Task: estimate the PET-OMat-S (machine-learned potential) result for GeRuSi in Pnma.
Answer: conventional cell volume (12 atoms) 180.5 Å³

Q: What does MACE-MPA-0 (machine-learned potential) give for YInO₃ in P6₃/mmc, hexagonal?
A: The unit cell volume (10 atoms) is 146.3 Å³.

Q: What does MS1 give for RaSnCl6 in R-3?
A: The unit cell volume (hexagonal axes, 24 atoms) is 685.0 Å³.

Q: What does vdW-DF-cx give for V₃Zn in Pmm2, orthorhombic?
A: The volume of the conventional unit cell (4 atoms) is 52.91 Å³.

Q: What does PET-OMat-S+D3(BJ) (machine-learned potential) give for W₃MoSe₆Te₂ in Pmm2, orthorhombic?
A: The cell volume V is 253.9 Å³, the number of atoms in the cell is 12 and the volume per atom is 21.16 Å³.

Q: What does PBEsol give for HfTi₂O₆ in P3̄m1, trigonal?
A: The unit cell volume is 86.19 Å³, the number of atoms in the cell is 9 and the volume per atom is 9.576 Å³.

Q: What does r²SCAN give for CrNb₁₄O₁₅ in Pmmm, orthorhombic?
A: The unit cell volume (Z = 1) is 370.8 Å³ and the volume per atom is 12.36 Å³.

Q: What does HSE06 give for Zn₂(SeO₃)F₂ in Pnma, orthorhombic?
A: The volume of the unit cell is 393.0 Å³, the number of formula units Z is 4 and the volume per atom is 12.28 Å³.

Q: What does PBEsol give for BaAl2GaSi in I4mm?
A: The cell volume V is 212.6 Å³ and the number of atoms in the cell is 10.

Q: What does TPSS give for Li₅TiNAs₂ in P4/mmm, tetragonal?
A: The volume of the conventional unit cell (9 atoms) is 124.8 Å³.

Task: estimate the PBEsol result for Fr₂NaLiSe₂ in P4̄m2, tetragonal.
Answer: conventional cell volume 189.4 Å³, number of formula units Z 1 and volume per atom 31.57 Å³

Q: What does PBE give for Ba₂ZrTiO₆ in Pmm2, orthorhombic (remark: doubtful)?
A: The conventional cell volume (10 atoms) is 142.6 Å³.

Task: estimate the PBEsol result for Ti₂Si in I4/mcm, tetragonal.
Answer: cell volume 181.6 Å³, number of formula units Z 4 and volume per atom 15.13 Å³

Task: estimate the r²SCAN+rVV10 result for RbIn₃Ga₂Te₈ in C2/m, monoclinic.
Answer: unit cell volume (28 atoms) 931.6 Å³ and volume per atom 33.27 Å³

Q: What does PET-OMat-S (machine-learned potential) give for PbSn₄Se₅ in I4/m, tetragonal?
A: The unit cell volume is 565.2 Å³ and the number of formula units Z is 2.

Task: estimate the PBEsol result for TaNiAs in Pnma.
Answer: volume of the conventional unit cell 165.8 Å³ and number of atoms in the cell 12